According to r2SCAN, orthorhombic Cs3LiSn4 (Cmcm) has a unit-cell volume of 1402 Å³ and a number of formula units Z of 4.

At the r2SCAN level, trigonal Cu2InAlO4 (P-3m1) shows a cell volume V of 94.02 Å³ and a number of formula units Z of 1.

According to r2SCAN, Pd4Zn8In (Pmm2) has a unit cell volume of 197.1 Å³ and a number of formula units Z of 1.

According to PBE, cubic Pb2AlTaO6 (Fm-3m) has a volume of the unit cell of 496.2 Å³, a number of formula units Z of 4 and a volume per atom of 12.40 Å³.

According to optB88-vdW, kotulskite (PdTe) has a conventional cell volume of 91.20 Å³ and a number of formula units Z of 2.

According to r2SCAN, trigonal ZnSnSe (P3m1) has a unit cell volume of 67.41 Å³ and a number of formula units Z of 1.

According to optPBE-vdW, YGe2 (I4/mmm) has a volume of the unit cell of 129.3 Å³ and a number of atoms in the cell of 6.

According to PBEsol, monoclinic K2AlInO4 (P2/m) has a cell volume V (8 atoms) of 102.6 Å³ and a volume per atom of 12.82 Å³.